DFT results

| Compound | Symmetry | Theory | Result |
|---|---|---|---|
| Hf2MoRu | P4/mmm, tetragonal | rSCAN | cell volume V (Z = 1) 69.55 Å³ |
| LiTiO3 | P4mm, tetragonal | GGA-PBE | unit cell volume (Z = 1) 59.33 Å³; volume per atom 11.87 Å³ |
| RbLiBr2 | Immm, orthorhombic | r²SCAN+D3(BJ) | unit cell volume 489.9 Å³; number of formula units Z 4; volume per atom 30.62 Å³ |
| C5H9ON | P21/c | r²SCAN+rVV10 | volume of the conventional unit cell 507.5 Å³; number of formula units Z 4 |
| SrCl2 | P-3m1, trigonal | HSE06+D3 | cell volume (3 atoms) 97.85 Å³; volume per atom 32.62 Å³ |
| Ge2SnTiO6 | P4/mmm | AM05+U | unit-cell volume (Z = 1) 122.8 Å³ |
| AgAl2 | P4/nmm, tetragonal | r²SCAN | unit cell volume (Z = 2) 97.62 Å³; volume per atom 16.27 Å³ |
| YMg2PaS6 | R3 | r²SCAN | volume of the unit cell (hexagonal axes, Z = 3) 691.2 Å³ |
| Na2TeO3 | P321, trigonal | MACE-MPA-0 (machine-learned potential) | unit cell volume 192.0 Å³; number of atoms in the cell 12 |
| ε-GaTe | P-6m2, hexagonal | r²SCAN+D3(BJ) | conventional cell volume 243.0 Å³; number of atoms in the cell 8 |
| Sc2InN3 | C2/m, monoclinic | GGA-PBEsol | unit-cell volume (Z = 4) 280.4 Å³ |
| Ba9TiTa8O27 | P4/mmm | r²SCAN | unit cell volume (45 atoms) 613.4 Å³ |